Calculated properties

At the r2SCAN+rVV10 level, melt-quenched amorphous (La$_2$O$_3$)$_{0.449}$(Al$_2$O$_3$)$_{0.246}$(SrO)$_{0.305}$ (remark: a learned potential made the glass) shows a density of 5.22 g/cm³. At the r2SCAN meta-GGA level, Sc$_4$SiS$_3$ (space group Cmmm, #65) (without spin polarization) shows a density of 3.42 g/cm³, a cohesive energy of 5.51 eV/atom and a states at Fermi level of 0.361 per eV per atom. According to r2SCAN meta-GGA, Na$_2$ScMnSe$_4$ (space group P2/m, #10) has a density of 4.311 g/cm³, a mean distance to the nearest neighbour of 2.722 Å, a lattice constant a of 6.647 Å, a lattice constant b of 3.884 Å, a lattice constant c of 7.231 Å and a β of the conventional cell of 107.7 °. At the r2SCAN+rVV10 level, melt-quenched amorphous Al$_{0.55}$Si$_{0.45}$O$_{0.827}$N$_{0.599}$ (remark: a learned potential made the glass) shows a density of 2.98 g/cm³.